{"formula": "cubic Pt₆Zr₂B", "sg": "Fm3̄m", "xc": "MACE-MPA-0 (machine-learned potential)", "unit-cell volume [Å³]": 572.9, "number of atoms in the cell": 36}
{"formula": "trigonal ZnHg₂SSe₂", "sg": "P3m1", "xc": "r2SCAN meta-GGA", "unit-cell volume (12 atoms) [Å³]": 312.1, "volume per atom [Å³]": 26.01}
{"formula": "orthorhombic BaAsF", "sg": "Cmcm", "xc": "r2SCAN+rVV10", "unit-cell volume (Z = 4) [Å³]": 283.3}
{"formula": "tetragonal ZrSrO₂Se", "sg": "P4/mmm", "xc": "GGA-PBEsol", "unit-cell volume (5 atoms) [Å³]": 92.77}
{"formula": "tetragonal SCOC", "sg": "I4/mmm", "xc": "GGA-PBEsol", "unit-cell volume [Å³]": 240.9, "number of atoms in the cell": 14}
{"formula": "tetragonal Pd₃NdH₄", "sg": "P4mm", "xc": "r2SCAN+rVV10", "unit-cell volume [Å³]": 90.16, "number of atoms in the cell": 8}
{"formula": "orthorhombic Sc₂Ba₂O₅", "sg": "Ima2", "xc": "r2SCAN+rVV10", "unit-cell volume [Å³]": 581.0, "number of formula units Z": 4, "volume per atom [Å³]": 16.14}
{"formula": "rhombohedral BiPtSb", "sg": "R3", "xc": "r2SCAN meta-GGA", "unit-cell volume (hexagonal axes, Z = 12) [Å³]": 877.8}
{"formula": "tetragonal Au₃Ho₂", "sg": "I4/mmm", "xc": "r2SCAN meta-GGA", "unit-cell volume (Z = 2) [Å³]": 213.1}
{"formula": "cubic calcium monoselenide", "sg": "F4̄3m", "xc": "MACE-MPA-0 (machine-learned potential)", "unit-cell volume [Å³]": 292.3, "number of formula units Z": 4}
{"formula": "ZrAuAl", "sg": "P63mc", "xc": "GGA-PBEsol", "unit-cell volume (Z = 2) [Å³]": 109.9, "volume per atom [Å³]": 18.32}
{"formula": "triclinic BaAs₂Te₂Se₆", "sg": "P1̄", "xc": "r2SCAN meta-GGA", "unit-cell volume (Z = 1) [Å³]": 349.4, "volume per atom [Å³]": 31.76}
{"formula": "SrAg2Si2", "sg": "I4/mmm", "xc": "GGA-PBE", "unit-cell volume [Å³]": 205.3, "number of atoms in the cell": 10}
{"formula": "tetragonal Al₂BeSiAs₄", "sg": "I4̄", "xc": "r2SCAN meta-GGA", "unit-cell volume (Z = 2) [Å³]": 333.3}
{"formula": "tetragonal Zn₂RhTa", "sg": "P4mm", "xc": "HSE12", "unit-cell volume (4 atoms) [Å³]": 59.95}
{"formula": "VMoO5", "sg": "Pnma", "xc": "r2SCAN+U", "unit-cell volume (28 atoms) [Å³]": 411.9, "volume per atom [Å³]": 14.71}
{"formula": "monoclinic Al₂Ga₂NAs₃", "sg": "Cm", "xc": "HSE06 hybrid DFT", "unit-cell volume (Z = 2) [Å³]": 306.1}
{"formula": "antifluorite disodium selenide", "sg": "Fm3̄m", "xc": "PBE+D3", "unit-cell volume (12 atoms) [Å³]": 305.9, "volume per atom [Å³]": 25.49}
{"formula": "rhombohedral AlSc₂LuN₄", "sg": "R3m", "xc": "GGA-PBEsol", "unit-cell volume (hexagonal axes, Z = 3) [Å³]": 261.9, "volume per atom [Å³]": 10.91}
{"formula": "monoclinic Ag₂B₂TeS₂Se", "sg": "C2", "xc": "TPSS", "unit-cell volume [Å³]": 295.2, "number of formula units Z": 2}
{"formula": "Ba3SnHf2O9", "sg": "P4/mmm", "xc": "MACE-MPA-0 (machine-learned potential)", "unit-cell volume (Z = 1) [Å³]": 221.9, "volume per atom [Å³]": 14.80}
{"formula": "WTiO4", "sg": "Pmmm", "xc": "GGA-PBEsol", "unit-cell volume [Å³]": 129.5, "number of formula units Z": 2, "volume per atom [Å³]": 10.79}
{"formula": "ferroelectric LN", "xc": "GGA-PBE", "unit-cell volume (hexagonal axes) [Å³]": 325.7, "number of atoms in the cell": 30}
{"formula": "rhombohedral CrCs₄GeBr₁₂", "sg": "R3̄m", "xc": "CHGNet 0.3.0 (machine-learned potential)", "unit-cell volume (hexagonal axes) [Å³]": 1960, "number of formula units Z": 3}